| crystal | case | functional | remark | site-to-site standard deviation of the ε(+2/+1) transition level relative to the valence band maximum [eV] | site-to-site standard deviation of the ε(+1/0) transition level relative to the valence band maximum [eV] | site-to-site standard deviation of the ε(0/-1) transition level relative to the valence band maximum [eV] | site-to-site standard deviation of the ε(+1/-1) transition level relative to the valence band maximum [eV] |
|---|---|---|---|---|---|---|---|
| amorphous La2O3 | interstitial Cu | hybrid DFT (HSE06) | this method failed its lab check; a learned potential made the glass | 0.53 | 0.20 | 0.46 | 0.19 |